Calculated properties

DFT (r2SCAN) gives PdPt2Sc5 (Pbam) a ρλ along the worst axis of 27.3 ×10⁻¹⁶ Ω m².

DFT (r2SCAN) gives Ba5Ga6 (Cmmm) a ρλ along the worst axis of 408 ×10⁻¹⁶ Ω m².

DFT (r2SCAN) gives NiPdCu3 (P-1) a ρλ along the worst axis of 18.0 ×10⁻¹⁶ Ω m².

DFT (r2SCAN) predicts that Ni3SSe3V (R3m) has a ρλ along the worst axis of 63.4 ×10⁻¹⁶ Ω m² and a degree of transport spin polarisation of -52 %.

DFT (r2SCAN) predicts that SbZnZr2 (P2_1/m) has a ρλ along the worst axis of 35.1 ×10⁻¹⁶ Ω m².

DFT (r2SCAN) gives BaZn2GaAl (I4mm) a ρλ along the worst axis of 14.4 ×10⁻¹⁶ Ω m².

r2SCAN+rVV10 gives Nb2RhSe6 (C2/m) a ρλ along the worst axis of 381 ×10⁻¹⁶ Ω m².

DFT (r2SCAN) gives AlGaGeMg (R3m) a ρλ along the worst axis of 65.6 ×10⁻¹⁶ Ω m².